Calculated properties

With MEAM (force field), we obtain for FeCo3 (P4/mmm) a unit-cell volume (Z = 1) of 45.23 Å³.
Calculations on LaSc3Si3 (R3c) with DFT-r2SCAN yield a unit-cell volume (hexagonal axes, 42 atoms) of 921.1 Å³.
With r²SCAN+rVV10, we obtain for BiGeTaO6 (P-421m) a unit-cell volume of 219.8 Å³ and a number of atoms in the cell of 18.
Calculations on ZrNb2Te6 (C2/m) with r²SCAN+D4 yield a unit-cell volume of 512.6 Å³ and a number of atoms in the cell of 18.
Calculations on LiBeP (P63/mmc) with DFT (LDA) yield a unit-cell volume (6 atoms) of 79.42 Å³ and a volume per atom of 13.24 Å³.
Calculations on InGa3O6 (R-3) with DFT-r2SCAN yield a unit-cell volume (hexagonal axes) of 622.8 Å³ and a number of formula units Z of 6.
With DFT-r2SCAN, we obtain for SiGe3 (R-3m) a unit-cell volume (hexagonal axes) of 529.7 Å³ and a number of formula units Z of 6.
With DFT-PBEsol, we obtain for Pb2CrWO6 (Fm-3m) a unit-cell volume (40 atoms) of 482.9 Å³ and a volume per atom of 12.07 Å³.
With DFT-PBEsol, we obtain for CrWMn2Rh12 (I4/mmm) a unit-cell volume (Z = 2) of 427.4 Å³.
Calculations on GeBi3SbTe7 (P3m1) with rev-vdW-DF2 yield a unit-cell volume (Z = 1) of 396.5 Å³ and a volume per atom of 33.04 Å³.
Calculations on Rb4PtAs2 (R-3m) with PET-OMat-S (machine-learned potential) yield a unit-cell volume (hexagonal axes) of 867.2 Å³ and a number of atoms in the cell of 21.
With DFT-PBEsol, we obtain for Zr2Co (I4/mcm) a unit-cell volume (12 atoms) of 211.6 Å³.
With MACE-MPA-0 (machine-learned potential), we obtain for TaTi2Co8Ni (Pmm2) a unit-cell volume of 142.6 Å³ and a number of formula units Z of 1.
With DFT-r2SCAN, we obtain for SrMgPd2Ga (I-4m2) a unit-cell volume (10 atoms) of 209.0 Å³ and a volume per atom of 20.90 Å³.
With DFT-r2SCAN, we obtain for Ti10Hg7N6 (R3m) a unit-cell volume (hexagonal axes) of 1006 Å³ and a number of atoms in the cell of 69.
Calculations on Pb2AlOsO6 (Fm-3m) with DFT-r2SCAN yield a unit-cell volume of 471.6 Å³ and a number of atoms in the cell of 40.
Calculations on LuInS2 (R3m) with PET-OMAD-S (machine-learned potential) yield a unit-cell volume (hexagonal axes) of 277.4 Å³ and a number of atoms in the cell of 12.
Calculations on C22H32N8O10PtS4 (P-1) with r²SCAN+rVV10 yield a unit-cell volume of 739.2 Å³ and a number of atoms in the cell of 77.
Calculations on epsilon-iron with r²SCAN+rVV10 yield a unit-cell volume of 19.62 Å³ and a number of atoms in the cell of 2.
With r²SCAN+rVV10, we obtain for C30H14CuF8O4 (P-1) a unit-cell volume of 587.7 Å³ and a number of formula units Z of 1.
With DFT-r2SCAN, we obtain for Mg3S2Se (Immm) a unit-cell volume (12 atoms) of 222.7 Å³.
With r²SCAN+rVV10, we obtain for BaTeS2 (Imm2) a unit-cell volume of 243.3 Å³, a number of atoms in the cell of 8 and a volume per atom of 30.41 Å³.
With DFT-PBEsol, we obtain for zinc blende aluminum phosphide a unit-cell volume (Z = 4) of 163.8 Å³.
Calculations on CdSe (cadmium selenide) (P42/mnm) with Stillinger-Weber (force field) yield a unit-cell volume (8 atoms) of 241.0 Å³ and a volume per atom of 30.13 Å³.